| Compound | Space group | System | Functional | Result |
|---|---|---|---|---|
| K2NiF4-type strontium orthotitanate | - | substitutional Li on the Sr site, in the growth that favours it most | r2SCAN with HSE06 band edges | formation energy in the +1 charge state with the Fermi level at the valence band maximum 1.78 eV; formation energy in the 0 charge state with the Fermi level at the valence band maximum 2.42 eV; formation energy in the -1 charge state with the Fermi level at the valence band maximum 3.18 eV |
| BaAl4SeS6 | P1 | middle pair | HSE06 | calculated largest gap near EF 4.010 eV; calculated ε(lowest unoccupied) − ε(highest occupied) 4.010 eV |
| Ca2Ag3TaO6 | C2/m | electrons | HSE06 + spin-orbit coupling | maximum PF/τ at 900 K with a Seebeck coefficient of at least 100 μV/K in magnitude 24 ×10¹⁰ W/(m K² s) |
| La6GeBi2Te3 | #12 | - | r2SCAN+rVV10 | C11 129 GPa; C12 17.5 GPa; C13 22.2 GPa; C22 99.0 GPa; C23 56.5 GPa; C33 91.9 GPa |